Task: estimate the PET-OMat-S+D3(BJ) (machine-learned potential) result for GaNbO4 (gallium niobate) [Cmmm].
Answer: unit cell volume (12 atoms) 134.7 Å³ and volume per atom 11.22 Å³

Task: estimate the rMS-RPBEl result for ReZrSe4 [Cmmm].
Answer: unit-cell volume 288.4 Å³ and number of formula units Z 2

Q: What does r2SCAN give for Sn3Pd4La2Sb [P-4m2]?
A: The cell volume (10 atoms) is 228.9 Å³.

Q: What does rev-vdW-DF2 give for Ag (silver) [Fm-3m]?
A: The volume of the unit cell is 70.94 Å³ and the number of atoms in the cell is 4.

Q: What does r2SCAN give for Ti2Zr2ZnCa3O12 [P42/n]?
A: The cell volume (Z = 2) is 469.2 Å³.

Q: What does r2SCAN+U+rVV10 give for MnNiTl2Br6 [P21/c]?
A: The unit-cell volume (Z = 2) is 547.2 Å³ and the volume per atom is 27.36 Å³.

Task: estimate the r2SCANh result for Au2Ti5Sn17O48 [C2].
Answer: conventional cell volume (144 atoms) 1680 Å³ and volume per atom 11.67 Å³

Task: estimate the PET-OMAD-S (machine-learned potential) result for RbCs2Ge3I9 [P-3m1].
Answer: volume of the conventional unit cell 592.8 Å³, number of formula units Z 1 and volume per atom 39.52 Å³

Task: estimate the r2SCANh result for Ti7ScTlO16 [P1].
Answer: conventional cell volume (Z = 1) 385.5 Å³

Task: estimate the r2SCAN result for RbCsP3 [Fmmm].
Answer: volume of the unit cell (40 atoms) 1376 Å³

Q: What does r2SCAN give for W2Ti5 [I4/mmm]?
A: The conventional cell volume (14 atoms) is 236.8 Å³.

Q: What does PBEsol give for AuCa2As [Fm-3m]?
A: The volume of the conventional unit cell (Z = 4) is 365.7 Å³ and the volume per atom is 22.85 Å³.

Q: What does HSE06 give for AuAgCu4Y6 [I4/mmm]?
A: The unit cell volume (Z = 2) is 530.9 Å³.

Task: estimate the PBEsol result for CaSe3 [Aea2].
Answer: unit cell volume 396.8 Å³ and number of formula units Z 4

Q: What does PBEsol give for V2PbSrO8 [P-3]?
A: The volume of the conventional unit cell is 192.4 Å³, the number of formula units Z is 1 and the volume per atom is 16.03 Å³.

Task: estimate the HSE06 result for GaScO3 [R-3c].
Answer: unit-cell volume (hexagonal axes, Z = 6) 308.5 Å³